Compound & Space group & Theory & Result \\
\hline
MnPd$_9$Ga$_2$ & P4/mmm & DFT-r2SCAN & Fermi-level DOS projected onto Mn 3d orbitals (per eV per Mn atom) 0.21; Fermi-level DOS projected onto Pd 4d orbitals (per eV per Pd atom) 0.79; Fermi-level DOS projected onto Ga 4s orbitals (per eV per Ga atom) 0.16; Fermi-level DOS projected onto Ga 4p orbitals (per eV per Ga atom) 0.14 \\
Ba2ScZrS6 & P21/c & r²SCAN+rVV10 & Fermi-level DOS projected onto Ba 5d orbitals (per eV per Ba atom) 0.16; Fermi-level DOS projected onto Sc 3d orbitals (per eV per Sc atom) 0.053; Fermi-level DOS projected onto Zr 4d orbitals (per eV per Zr atom) 0.049; Fermi-level DOS projected onto S 3p orbitals (per eV per S atom) 1.22 \\
Ca$_2$YAu$_2$ & P4/mbm & DFT-r2SCAN & Fermi-level DOS projected onto Ca 3d orbitals (per eV per Ca atom) 0.35; Fermi-level DOS projected onto Y 4d orbitals (per eV per Y atom) 1.08; Fermi-level DOS projected onto Au 5d orbitals (per eV per Au atom) 0.044 \\
Cu$_2$NiCr$_3$Se$_8$ & R$\bar{3}$m & DFT-r2SCAN & Fermi-level DOS projected onto Cu 3d orbitals (per eV per Cu atom) 0.26; Fermi-level DOS projected onto Ni 3d orbitals (per eV per Ni atom) 0.35; Fermi-level DOS projected onto Cr 3d orbitals (per eV per Cr atom) 0.16; Fermi-level DOS projected onto Se 4p orbitals (per eV per Se atom) 0.34 \\
PdCu4Au & F-43m & DFT-r2SCAN & Fermi-level DOS projected onto Pd 4d orbitals (per eV per Pd atom) 0.47; Fermi-level DOS projected onto Cu 3d orbitals (per eV per Cu atom) 0.13; Fermi-level DOS projected onto Au 5d orbitals (per eV per Au atom) 0.16 \\
La$_2$MnAlO$_6$ & P4/mmm & r²SCAN+U & Fermi-level DOS projected onto La 5d orbitals (per eV per La atom) 0.001; Fermi-level DOS projected onto La 4f orbitals (per eV per La atom) 0.002; Fermi-level DOS projected onto Mn 3d orbitals (per eV per Mn atom) 0.40; Fermi-level DOS projected onto Al 3p orbitals (per eV per Al atom) 0.007; Fermi-level DOS projected onto O 2p orbitals (per eV per O atom) 0.053 \\
Pd$_6$Au$_5$As & Immm & DFT-r2SCAN & Fermi-level DOS projected onto Pd 4d orbitals (per eV per Pd atom) 0.25; Fermi-level DOS projected onto Au 5d orbitals (per eV per Au atom) 0.091; Fermi-level DOS projected onto As 4s orbitals (per eV per As atom) 0.073; Fermi-level DOS projected onto As 4p orbitals (per eV per As atom) 0.43 \\
Zr$_2$Ti$_3$Ni$_4$ & P2$_1$/c & DFT-r2SCAN & Fermi-level DOS projected onto Zr 4d orbitals (per eV per Zr atom) 0.88; Fermi-level DOS projected onto Ti 3d orbitals (per eV per Ti atom) 1.07; Fermi-level DOS projected onto Ni 3d orbitals (per eV per Ni atom) 0.41 \\